When Sr2Pd6AuSb (C2/m) is calculated with r2SCAN, the antimony 5p occupation number per atom is 3.4 and the occupied Sb 5p band center relative to the Fermi level is -3.80 eV.
We ran r2SCAN on CaAg6Sn2 (P4/mmm) and found that its silver 4d occupation number per atom is 9.9, its occupied Ag 4d band center relative to the Fermi level is -4.88 eV, its tin 5s occupation number per atom is 1.5, its occupied Sn 5s band center relative to the Fermi level is -7.71 eV, its tin 5p occupation number per atom is 3.5 and its occupied Sn 5p band center relative to the Fermi level is -2.71 eV.
When ordered Ag3Ga0.5Al0.5 (R-3) is calculated with r2SCAN, the aluminum 3p occupation number per atom is 2.6 and the occupied Al 3p band center relative to the Fermi level is -3.14 eV.
We ran r2SCAN+rVV10 on C5H5CuN6O (P2_1/c) and found that its copper 3d occupation number per atom is 9.6, its VBM-referenced center of mass of the occupied Cu 3d partial DOS is -1.62 eV, its carbon 2p occupation number per atom is 2.2, its VBM-referenced center of mass of the occupied C 2p partial DOS is -7.24 eV, its oxygen 2p occupation number per atom is 4.6 and its VBM-referenced center of mass of the occupied O 2p partial DOS is -5.01 eV.
When Ti2AlSn (P4/mmm) is calculated with r2SCAN, the tin 5p occupation number per atom is 3.0 and the occupied Sn 5p band center relative to the Fermi level is -3.80 eV.
We ran r2SCAN+rVV10 on NaCl-type cerium monoarsenide and found that its cerium 5d occupation number per atom is 2.0, its cerium 4f occupation number per atom is 1.1, its occupied Ce 4f band center relative to the Fermi level is -0.28 eV, its arsenic 4s occupation number per atom is 1.5, its occupied As 4s band center relative to the Fermi level is -10.07 eV and its arsenic 4p occupation number per atom is 3.8.
We ran r2SCAN on VAg2Au8 (P-1) and found that its vanadium 3d occupation number per atom is 3.8, its occupied V 3d band center relative to the Fermi level is -1.38 eV, its silver 4d occupation number per atom is 9.9, its occupied Ag 4d band center relative to the Fermi level is -4.63 eV, its gold 5d occupation number per atom is 9.8 and its occupied Au 5d band center relative to the Fermi level is -4.42 eV.
We ran r2SCAN on Ca2NiRh3Sb4 (P-4m2) and found that its nickel 3d occupation number per atom is 9.0, its occupied Ni 3d band center relative to the Fermi level is -1.70 eV, its rhodium 4d occupation number per atom is 8.6, its occupied Rh 4d band center relative to the Fermi level is -2.70 eV, its antimony 5s occupation number per atom is 1.6 and its occupied Sb 5s band center relative to the Fermi level is -10.18 eV.
When ScPd6Ga2 (C2/m) is calculated with r2SCAN, the gallium 4p occupation number per atom is 2.2 and the occupied Ga 4p band center relative to the Fermi level is -3.58 eV.
We ran r2SCAN+rVV10 on Tl5ICl8 (I-4) and found that its thallium 6s occupation number per atom is 1.9, its VBM-referenced center of mass of the occupied Tl 6s partial DOS is -3.22 eV, its thallium 6p occupation number per atom is 0.8, its iodine 5p occupation number per atom is 3.9, its chlorine 3p occupation number per atom is 5.4 and its VBM-referenced center of mass of the occupied Cl 3p partial DOS is -2.25 eV.
We ran r2SCAN on Hf4GeN2 (Cmcm) and found that its nitrogen 2p occupation number per atom is 4.1 and its occupied N 2p band center relative to the Fermi level is -5.57 eV.
When Tl2HgGeTe4 (I-42m) is calculated with r2SCAN+rVV10, the thallium 6s occupation number per atom is 1.9, the VBM-referenced center of mass of the occupied Tl 6s partial DOS is -5.00 eV, the thallium 6p occupation number per atom is 1.2, the mercury 5d occupation number per atom is 10, the VBM-referenced center of mass of the occupied Hg 5d partial DOS is -7.00 eV and the germanium 4s occupation number per atom is 1.4.
We ran r2SCAN+rVV10 on K4Ba2SnP4 (Cc) and found that its tin 5p occupation number per atom is 2.5, its phosphorus 3p occupation number per atom is 4.6 and its VBM-referenced center of mass of the occupied P 3p partial DOS is -0.94 eV.
We ran r2SCAN on Co2ZnGe2 (Pmma) and found that its germanium 4p occupation number per atom is 3.1 and its occupied Ge 4p band center relative to the Fermi level is -4.34 eV.
We ran r2SCAN on Fe2CoPdN (P4/mmm) and found that its nitrogen 2p occupation number per atom is 4.4 and its occupied N 2p band center relative to the Fermi level is -6.68 eV.
When C2PN3Cl4 (Cmcm) is calculated with r2SCAN+rVV10, the chlorine 3p occupation number per atom is 5.1 and the VBM-referenced center of mass of the occupied Cl 3p partial DOS is -2.55 eV.
We ran r2SCAN on La2YAg6 (P6/mmm) and found that its silver 4d occupation number per atom is 9.8 and its occupied Ag 4d band center relative to the Fermi level is -5.06 eV.
When LiCuRhF6 (C2/c) is calculated with r2SCAN+U, the copper 3d occupation number per atom is 9.1, the VBM-referenced center of mass of the occupied Cu 3d partial DOS is -4.02 eV, the rhodium 4d occupation number per atom is 7.1, the VBM-referenced center of mass of the occupied Rh 4d partial DOS is -1.84 eV, the fluorine 2p occupation number per atom is 5.6 and the VBM-referenced center of mass of the occupied F 2p partial DOS is -4.39 eV.
When ZrPdAs2 (P4/nmm) is calculated with r2SCAN, the arsenic 4p occupation number per atom is 3.5 and the occupied As 4p band center relative to the Fermi level is -3.95 eV.
We ran r2SCAN on iron distannide (Fm-3m) and found that its iron 3d occupation number per atom is 6.7, its occupied Fe 3d band center relative to the Fermi level is -3.04 eV, its tin 5s occupation number per atom is 1.5, its occupied Sn 5s band center relative to the Fermi level is -7.80 eV, its tin 5p occupation number per atom is 2.7 and its occupied Sn 5p band center relative to the Fermi level is -3.71 eV.
We ran r2SCAN+rVV10 on RbPt2Te3 (R-3m) and found that its rubidium 4p occupation number per atom is 6.0, its VBM-referenced center of mass of the occupied Rb 4p partial DOS is -11.45 eV, its platinum 5d occupation number per atom is 9.0, its VBM-referenced center of mass of the occupied Pt 5d partial DOS is -2.99 eV, its tellurium 5s occupation number per atom is 1.8 and its VBM-referenced center of mass of the occupied Te 5s partial DOS is -11.43 eV.
When Cs2TlMg2F7 (I4/mmm) is calculated with r2SCAN, the fluorine 2p occupation number per atom is 5.8 and the VBM-referenced center of mass of the occupied F 2p partial DOS is -2.79 eV.
We ran r2SCAN on HfNbSn (I4mm) and found that its hafnium 5d occupation number per atom is 3.0, its occupied Hf 5d band center relative to the Fermi level is -1.97 eV, its niobium 4d occupation number per atom is 4.4, its occupied Nb 4d band center relative to the Fermi level is -1.70 eV, its tin 5s occupation number per atom is 1.2 and its occupied Sn 5s band center relative to the Fermi level is -8.19 eV.
We ran r2SCAN+rVV10 on Lu2SnAt2 (R-3m) and found that its lutetium 5d occupation number per atom is 1.9, its VBM-referenced center of mass of the occupied Lu 5d partial DOS is -2.81 eV, its lutetium 4f occupation number per atom is 14, its VBM-referenced center of mass of the occupied Lu 4f partial DOS is -5.67 eV, its tin 5s occupation number per atom is 1.3 and its VBM-referenced center of mass of the occupied Sn 5s partial DOS is -7.33 eV.
When C12H22IPSi (P2_1) is calculated with r2SCAN+rVV10, the silicon 3p occupation number per atom is 1.9, the carbon 2p occupation number per atom is 3.4, the phosphorus 3p occupation number per atom is 2.5, the hydrogen 1s occupation number per atom is 0.6, the VBM-referenced center of mass of the occupied H 1s partial DOS is -5.19 eV and the iodine 5p occupation number per atom is 5.7.
We ran r2SCAN on LaRh2PdGa4 (R-3m) and found that its palladium 4d occupation number per atom is 9.2, its occupied Pd 4d band center relative to the Fermi level is -3.99 eV, its gallium 4s occupation number per atom is 1.1, its occupied Ga 4s band center relative to the Fermi level is -6.95 eV, its gallium 4p occupation number per atom is 2.0 and its occupied Ga 4p band center relative to the Fermi level is -3.53 eV.
When La2Rh5Sb2 (P4/mmm) is calculated with r2SCAN, the antimony 5s occupation number per atom is 1.4, the occupied Sb 5s band center relative to the Fermi level is -10.61 eV, the antimony 5p occupation number per atom is 3.3 and the occupied Sb 5p band center relative to the Fermi level is -4.17 eV.
When Ba7Sc(BO3)6 (R-3) is calculated with r2SCAN, the oxygen 2p occupation number per atom is 5.1 and the occupied O 2p band center relative to the Fermi level is -2.34 eV.
When La5Y4Mg (P4/mmm) is calculated with r2SCAN, the lanthanum 5d occupation number per atom is 2.5, the occupied La 5d band center relative to the Fermi level is -0.98 eV, the lanthanum 4f occupation number per atom is 0.1, the occupied La 4f band center relative to the Fermi level is -0.57 eV, the yttrium 4d occupation number per atom is 1.9 and the occupied Y 4d band center relative to the Fermi level is -0.82 eV.
We ran r2SCAN on Ag2ScNpO6 (P2_1/c) and found that its neptunium 5f occupation number per atom is 3.5, its VBM-referenced center of mass of the occupied Np 5f partial DOS is -2.47 eV, its oxygen 2p occupation number per atom is 4.7 and its VBM-referenced center of mass of the occupied O 2p partial DOS is -2.85 eV.
We ran r2SCAN on Cs2RbEuF6 (P2_1/c) and found that its cesium 5p occupation number per atom is 5.9, its VBM-referenced center of mass of the occupied Cs 5p partial DOS is -6.44 eV, its rubidium 4p occupation number per atom is 6.0, its VBM-referenced center of mass of the occupied Rb 4p partial DOS is -8.46 eV, its europium 5d occupation number per atom is 1.0 and its VBM-referenced center of mass of the occupied Eu 5d partial DOS is -3.07 eV.
When BaIn4Sn3 (P4/mmm) is calculated with r2SCAN, the tin 5s occupation number per atom is 1.4, the occupied Sn 5s band center relative to the Fermi level is -7.49 eV, the tin 5p occupation number per atom is 2.8 and the occupied Sn 5p band center relative to the Fermi level is -3.07 eV.